a Pnma LaInO3(110)/P63/mmc WSe2(0001) heterostructure was studied in r²SCAN+rVV10 with HSE06 band edges, where its valence band offset ΔEv (positive if lower in the substrate) equals -1.70 eV and its conduction band offset ΔEc (positive if lower in the substrate) equals 1.23 eV.
a Pbam PbZrO3(001)/P63/mmc YCuO2(11-20) heterostructure was studied in r²SCAN+rVV10 with HSE06 band edges, where its valence band offset ΔEv (positive if lower in the substrate) equals -0.822 eV and its conduction band offset ΔEc (positive if lower in the substrate) equals -1.22 eV.
Within r²SCAN+rVV10 with HSE06 band edges, a F-43m ZnSe(110)/Cc Cu2GeSe3(010) heterostructure is found to have a valence band offset ΔEv (positive if lower in the substrate) of -1.13 eV and a conduction band offset ΔEc (positive if lower in the substrate) of 0.728 eV.
a Fm-3m CsH(110)/P-31m Li2ZrF6(10-10) heterostructure was studied in r²SCAN+rVV10 with HSE06 band edges, where its valence band offset ΔEv (positive if lower in the substrate) equals 5.74 eV and its conduction band offset ΔEc (positive if lower in the substrate) equals -0.03 eV.
Within HSE, a P-4m2 AlInP2(100) [zincblende (110)]/P-4m2 InGaAs2(100) [zincblende (110)] heterostructure, fit 2 (remark: not checked against measurements) is found to have a valence band offset ΔEv (positive if lower in the substrate) of -0.82 eV and a conduction band offset ΔEc (positive if lower in the substrate) of 0.77 eV.
Within r²SCAN+rVV10 with HSE06 band edges, a R-3m Ba3Nb2O8(0001)/C2/m MnPS3(001) heterostructure is found to have a valence band offset ΔEv (positive if lower in the substrate) of 0.89 eV and a conduction band offset ΔEc (positive if lower in the substrate) of 4.10 eV.
Within r²SCAN+rVV10 with HSE06 band edges, an I-42m Cu2CdSnS4(001)/P4/nmm WO3(001) heterostructure is found to have a valence band offset ΔEv (positive if lower in the substrate) of 1.49 eV and a conduction band offset ΔEc (positive if lower in the substrate) of 0.90 eV.
Within r²SCAN+rVV10 with HSE06 band edges, a Fm-3m Rb2O(110)/I4/mmm Na2HgO2(110) heterostructure is found to have a valence band offset ΔEv (positive if lower in the substrate) of 1.60 eV and a conduction band offset ΔEc (positive if lower in the substrate) of 1.56 eV.
Within r²SCAN+rVV10 with HSE06 band edges, a P-4m2 InGaAs2(112) [zincblende (110)]/I-42d AgAlS2(101) heterostructure is found to have a valence band offset ΔEv (positive if lower in the substrate) of 1.13 eV and a conduction band offset ΔEc (positive if lower in the substrate) of -1.50 eV.
Within r²SCAN+rVV10 with HSE06 band edges, a P42/mnm MgF2(100)/P21/c LaTaO4(001) heterostructure is found to have a valence band offset ΔEv (positive if lower in the substrate) of -2.01 eV and a conduction band offset ΔEc (positive if lower in the substrate) of 2.62 eV.
a P63mc InN(11-20)/I4/m Ba2CaWO6(001) heterostructure was studied in r²SCAN+rVV10 with HSE06 band edges, where its valence band offset ΔEv (positive if lower in the substrate) equals 1.47 eV and its conduction band offset ΔEc (positive if lower in the substrate) equals -2.09 eV.
Within HSE, a Fd-3m Ge(110)/P-4m2 AlGaAs2(100) [zincblende (110)] heterostructure (remark: not checked against measurements) is found to have a valence band offset ΔEv (positive if lower in the substrate) of 0.93 eV and a conduction band offset ΔEc (positive if lower in the substrate) of -0.12 eV.
Within r²SCAN+rVV10 with HSE06 band edges, a Cmce Bi2TeO6(010)/F-43m AlP(100) heterostructure is found to have a valence band offset ΔEv (positive if lower in the substrate) of -2.12 eV and a conduction band offset ΔEc (positive if lower in the substrate) of -1.42 eV.
P63mc AlN(10-10) on C2/c LuNbO4(110) was studied in r²SCAN+rVV10 with HSE06 band edges, where its valence band offset ΔEv (positive if lower in the substrate) equals 1.30 eV and its conduction band offset ΔEc (positive if lower in the substrate) equals 1.74 eV.
a P3121 Te(10-10)/Pnma Sn2S3(001) heterostructure was studied in r²SCAN+rVV10 with HSE06 band edges, where its valence band offset ΔEv (positive if lower in the substrate) equals 0.87 eV and its conduction band offset ΔEc (positive if lower in the substrate) equals 0.06 eV.
Within r²SCAN+rVV10 with HSE06 band edges, C2/m As2Te3(201) on R-3m RbErO2(10-14) (remark: 4f levels left out) is found to have a valence band offset ΔEv (positive if lower in the substrate) of 1.04 eV and a conduction band offset ΔEc (positive if lower in the substrate) of -3.39 eV.
a P31c Si3N4(10-10)/Fm-3m K2Se(110) heterostructure was studied in r²SCAN+rVV10 with HSE06 band edges, where its valence band offset ΔEv (positive if lower in the substrate) equals 0.522 eV and its conduction band offset ΔEc (positive if lower in the substrate) equals 3.70 eV.
Within r²SCAN+rVV10 with HSE06 band edges, a R-3m RbSmO2(0001)/Fd-3m Ge(111) heterostructure (remark: 4f levels left out) is found to have a valence band offset ΔEv (positive if lower in the substrate) of -0.827 eV and a conduction band offset ΔEc (positive if lower in the substrate) of 3.39 eV.
an I-42d CdSnP2(101)/Pn-3m Cu2O(110) heterostructure, fit 2 was studied in r²SCAN+rVV10 with HSE06 band edges, where its valence band offset ΔEv (positive if lower in the substrate) equals 0.516 eV and its conduction band offset ΔEc (positive if lower in the substrate) equals -0.237 eV.
Within r²SCAN+rVV10 with dielectric-dependent hybrid r²SCAN band edges, a P-4m2 AlInAs2(100) [zincblende (110)]/F-43m ZnTe(110) heterostructure (remark: not checked against measurements) is found to have a valence band offset ΔEv (positive if lower in the substrate) of -0.03 eV and a conduction band offset ΔEc (positive if lower in the substrate) of -0.74 eV.
a Fm-3m CaF2(111)/I41/a SrAu2O4(110) heterostructure was studied in r²SCAN+rVV10 with HSE06 band edges, where its valence band offset ΔEv (positive if lower in the substrate) equals -3.20 eV and its conduction band offset ΔEc (positive if lower in the substrate) equals 3.16 eV.
Within r²SCAN+rVV10 with HSE06 band edges, an I4/mmm Cs2HgO2(101)/R-3m RbTmO2(10-14) heterostructure (remark: 4f levels left out) is found to have a valence band offset ΔEv (positive if lower in the substrate) of -0.0923 eV and a conduction band offset ΔEc (positive if lower in the substrate) of -1.80 eV.
Within HSE, a F-43m BeTe(110)/P-4m2 InGaP2(100) [zincblende (110)] heterostructure, fit 2 (remark: not checked against measurements) is found to have a valence band offset ΔEv (positive if lower in the substrate) of 0.20 eV and a conduction band offset ΔEc (positive if lower in the substrate) of 0.79 eV.
Within r²SCAN+rVV10 with HSE06 band edges, Fm-3m PbSe(100) on P63cm GdInO3(10-10) (remark: 4f levels left out) is found to have a valence band offset ΔEv (positive if lower in the substrate) of 2.65 eV.